Computed values

r²SCAN+U gives orthorhombic BaFePO₅H in No. 19 a largest sphere-integrated spin magnetisation of 3.36 μ_B and an energy of the lowest competing magnetic order relative to the lowest altermagnetic order of -0.3 meV per magnetic atom.
r²SCAN+U predicts that monoclinic Ta₃CeO₉ in No. 12 has a largest sphere-integrated spin magnetisation of 0.94 μ_B.